Simulation summary

compound & symmetry & system & functional & remark & result \\
\hline
triclinic Ba$_2$Cu$_4$Te$_4$O$_{11}$Cl$_4$ & P$\bar{1}$ & - & HSE06 & - & largest unsigned sphere-projected magnetic moment among copper sites 0.76 μ_B \\
hexagonal CaPd$_4$In$_6$ & P$\bar{6}$m2 & - & r²SCAN & - & imaginary part of the interband dielectric function at 3 eV 8.0; imaginary part of the interband dielectric function at 5 eV 5.0 \\
CdSnAsP & I212121 & (110) surface, ending in CdSnAs2 over CdSnP2, from the bulk band edges & r²SCAN+rVV10 & - & surface ionization potential 5.16 eV \\
cubic ZnRh$_2$In & Fm$\bar{3}$m & - & HSE06 & - & lowest zone-centre optic mode frequency (negative when imaginary) 178.0 cm-1 \\
NiSi$_2$(110) (Fm$\bar{3}$m)/AlSb(110) (F$\bar{4}$3m) stack & - & - & r²SCAN+rVV10 with HSE06 band edges & this method failed a lab check: a barrier's change between two metals on one substrate & Schottky barrier Φ$_n$ 1.00 eV; Schottky barrier Φ$_p$ 0.56 eV \\
rhombohedral CaMgSe$_2$ & R$\bar{3}$m & - & r²SCAN & - & bulk modulus B 58 GPa \\
Eu2YbCoC4 & C2/m & - & r²SCAN & - & modulus of the Eu atomic spin moment with SO coupling 6.59 μ_B; modulus of the Yb atomic spin moment with SO coupling 0.19 μ_B; modulus of the Co atomic spin moment with SO coupling 0.58 μ_B \\
monoclinic CsH$_2$N & Cm & -1% biaxial strain parallel to (100) & PBEsol & - & lowest zone-centre optic mode frequency (negative when imaginary) 66.14 cm-1; orientationally averaged electronic relative permittivity ε$_r$,∞ 2.967; n$_{avg}$ (long-wavelength limit, mean over directions) 1.723 \\
Na2Pb(SeO4)2 & R-3m & - & r²SCAN & - & NN Se–O separation 1.64 angstrom; NN Na–O separation 2.44 angstrom; NN Pb–O separation 2.58 angstrom \\
keithconnite (Pd$_{20}$Te$_7$) & - & - & r²SCAN & - & lattice vibrational free energy at 50 K 19 meV/atom; lattice vibrational free energy at 100 K 12 meV/atom; lattice vibrational free energy at 200 K -17 meV/atom; lattice vibrational free energy at 298 K -57 meV/atom; lattice vibrational free energy at 600 K -224 meV/atom; lattice vibrational free energy at 1000 K -506 meV/atom \\
tetragonal CaCuAs & I4$_1$md & - & r²SCAN-L & doubtful: it includes the strain energy of another functional's geometry & ΔE$_f$ -0.83 eV atom⁻¹ \\
rhombohedral Mn$_{12}$Si$_5$ & R32 & - & BEEF-vdW & - & magnetic moment 0.99 μB per atom \\
TiS$_2$(0001) (P$\bar{3}$m1)/SiC(110) (F$\bar{4}$3m) & - & - & r²SCAN+rVV10 & - & separation work 0.824 J m⁻²; shortest interatomic distance across the interface 1.84 angstrom; interfacial dipole 1.51 eV \\
1T-TiS$_2$ & - & Nb-on-Ti substitution (NbTi) & r²SCAN+rVV10 with HSE06 band edges & - & transition level ε(+/0) measured from the VBM 0.35 eV; donor ionization energy (+/0) 0.27 eV \\
tetragonal Cs$_4$TlBr$_5$ & I4 & +0.5% biaxial strain parallel to (001) & r²SCAN & - & lowest zone-centre optic mode frequency (negative when imaginary) 27.92 cm-1; orientationally averaged electronic relative permittivity ε$_r$,∞ 2.699; n$_{avg}$ (long-wavelength limit, mean over directions) 1.643; extraordinary minus ordinary refractive index -0.001 \\
monoclinic CdMn$_2$I$_6$ & C2/m & - & r²SCAN+U+rVV10 & - & intralayer electron effective mass 2.4 m₀; m$_e$* (DOS) 3.5 m₀; effective density of states at the conduction band edge at 300 K 1.6e+20 cm⁻³; spacing of the two lowest conduction bands in the spin channel of the CBM 0.07 eV; hole effective mass m$_p$* 2.1 m₀; in-plane m$_h$* 1.6 m₀ \\
hexagonal Ti$_2$NiZn$_3$ & P6/mmm & - & r²SCAN & - & average Bader charge of Ti 1.24 e; average Bader charge of Ni -0.80 e; average Bader charge of Zn -0.56 e \\
tetragonal TiVBi & I4/mmm & - & r²SCAN+rVV10 & - & EFG V$_{zz}$ (Ti) 0.89 ×10²¹ V/m²; EFG asymmetry parameter η at the Ti site 0.00; size of the Ti NMR quadrupolar coupling C$_Q$ 5.31 MHz; Ti NQR frequency ν$_{NQR}$ (highest line) 1.14 MHz; EFG V$_{zz}$ (V) 1.99 ×10²¹ V/m²; EFG asymmetry parameter η at the V site 0.00 \\
cubic K$_2$AuI & Fm$\bar{3}$m & - & PBEsol & - & ΔE$_f$ -0.82 eV atom⁻¹ \\
cubic BaGa$_{12}$Ge$_4$ & Im$\bar{3}$ & - & r²SCAN & - & volume 21.1 Å³ per atom \\
cubic TaFeRhZn & F$\bar{4}$3m & - & r²SCAN & - & CIE 1976 lightness 76; redness (a*) 3; CIELAB b* -1; CIELAB chroma C* 3 \\
BaRh2GaAs & I4mm & (100) surface, 6.3 Å film & PBEsol & - & theoretical band gap 0.00 eV \\
orthorhombic ZrSnO$_4$ & Cmmm & T = 300 K & r²SCAN & - & a-axis κ$_{ph}$ within one 100 nm crystallite 13 W m-1 K-1; lattice thermal conductivity along the b axis within a single 100 nm grain 15 W m-1 K-1; lattice thermal conductivity κ$_L$ of an individual 100 nm crystallite along the c axis 22 W m-1 K-1 \\
monoclinic Na$_3$PaPu$_2$S$_6$ & C2/m & - & r²SCAN & - & magnetization 0.49 T; spin polarization ratio at the Fermi level 100 % \\
rhombohedral LaY$_3$Co$_8$ & R3m & - & r²SCAN & - & number of 5d electrons per lanthanum atom in filled states 2.8; occupied La 5d band center relative to the Fermi level -2.47 eV; number of 4f electrons per lanthanum atom in filled states 0.3; occupied La 4f band center relative to the Fermi level -1.64 eV; number of 4d electrons per yttrium atom in filled states 2.3; occupied Y 4d band center relative to the Fermi level -2.45 eV \\
triclinic Sr$_2$V$_2$O$_7$ & - & holes & r²SCAN + spin-orbit coupling & The holes are so heavy that they may hop rather than move in bands, which the calculation assumes & Seebeck coefficient S at T = 900 K and doping concentration 1e+18 cm⁻³ 859 μV/K; Seebeck coefficient S at T = 900 K and doping concentration 1e+19 cm⁻³ 660 μV/K; Seebeck coefficient S at T = 900 K and doping concentration 1e+20 cm⁻³ 462 μV/K; Seebeck coefficient S at T = 900 K and doping concentration 1e+21 cm⁻³ 263 μV/K \\
Na2CaUSe4 & P2/m & - & r²SCAN+rVV10 & - & E(VB) − E(VB−1) in the spin channel of the valence-band maximum 0.36 eV \\
cubic inverse perovskite Ba$_3$SnN & - & - & BLYP & - & average DOS within approximately ±0.4 eV of the Fermi level 1.191 states/eV per atom \\
cubic Ba$_2$LuSbO$_6$ & Fm$\bar{3}$m & T = 600 K & r²SCAN & - & median free path of the heat carriers 5.4 nm; median phonon group velocity (heat-carrying modes) 2.8 km/s; τ$_{median}$ of heat-conducting phonons 2.7 ps \\
monoclinic ScZr$_5$Ir$_6$ & C2/m & - & r²SCAN & - & number of 3d electrons per scandium atom in filled states 1.8; occupied Sc 3d band center relative to the Fermi level -3.10 eV; number of 4d electrons per zirconium atom in filled states 3.0; occupied Zr 4d band center relative to the Fermi level -3.23 eV; number of 5d electrons per iridium atom in filled states 8.0; occupied Ir 5d band center relative to the Fermi level -3.30 eV \\
tetragonal Sc$_4$TiZn$_5$ & P4/mmm & - & r²SCAN & - & shear modulus G 50.7 GPa; tensile modulus 127 GPa; Poisson ratio (ν) 0.26; calculated density 5.16 g/cm3; bulk modulus 87.4 GPa; universal anisotropy index (5G_V/G$_R$ + K$_V$/K$_R$ − 6) 1.8 \\
orthorhombic YIrSb & Pnma & - & r²SCAN & - & imaginary part of the interband dielectric function at 0.5 eV 38; imaginary part of the interband dielectric function at 0.75 eV 22; imaginary part of the interband dielectric function at 1 eV 20; imaginary part of the interband dielectric function at 1.25 eV 16; imaginary part of the interband dielectric function at 1.5 eV 14; imaginary part of the interband dielectric function at 2 eV 12 \\